Computed values

With DFT-HSE06, we obtain for Cu12Sb3AsS16 (Amm2, #38) a magnetic moment of 0.00 μB per formula unit.
With DFT-PBE, we obtain for titanium disilicide (Fm-3m, #225) a magnetic moment of 0.46 μB per formula unit.
Calculations on Cs8PbSn7I8O48 (P312, #149) with r2SCANh yield a magnetic moment of 0.00 μB per formula unit.
With DFT-PBEsol, we obtain for manganese diboride (P63/mmc, #194) (remark: other calculations of this phase find no net moment) a magnetic moment of 0.57 μB per formula unit.